DFT results

Within r2SCAN+rVV10, γ-indium sulfide is found to have a field gradient Vzz (In) of 9.30 ×10²¹ V/m², a field gradient's asymmetry (In) of 0.00, a quadrupole coupling size (In) of 174 MHz and a highest NQR line (In) of 28.9 MHz.
Hf2Ni2Sn (Cmmm) was studied in r²SCAN, where its field gradient Vzz (Hf) equals -11.5 ×10²¹ V/m², its field gradient's asymmetry (Hf) equals 0.62, its quadrupole coupling size (Hf) equals 939 MHz, its highest NQR line (Hf) equals 193 MHz, its field gradient Vzz (Ni) equals 7.17 ×10²¹ V/m² and its field gradient's asymmetry (Ni) equals 0.51.
Within r2SCAN+U+rVV10, CsFe2Br8 (C2/m) is found to have a field gradient Vzz (Cs) of 4.30 ×10²¹ V/m², a field gradient's asymmetry (Cs) of 0.29, a quadrupole coupling size (Cs) of 0.356 MHz, a highest NQR line (Cs) of 0.076 MHz, a field gradient Vzz (Fe) of 4.63 ×10²¹ V/m² and a field gradient's asymmetry (Fe) of 0.31.
Within r2SCAN+rVV10, orthorhombic GeLa$_7$P$_5$ (Cmcm, orthorhombic) is found to have a field gradient Vzz (Ge) of -6.31 ×10²¹ V/m², a field gradient's asymmetry (Ge) of 0.55, a quadrupole coupling size (Ge) of 29.9 MHz and a highest NQR line (Ge) of 4.86 MHz.